According to GFN1-xTB (tight binding), MoWSSe₃ [#156] has a unit cell volume of 112.6 Å³ and a number of atoms in the cell of 6.
According to CAM-B3LYP, cubic copper(I) nitride has a unit cell volume of 56.32 Å³, a number of formula units Z of 1 and a volume per atom of 14.08 Å³.
At the r²SCAN level, TiTaCN [#12] shows a unit cell volume of 166.0 Å³ and a number of formula units Z of 4.
At the r2SCAN+rVV10 level, GeSSe [#156] shows a unit cell volume (Z = 1) of 64.14 Å³.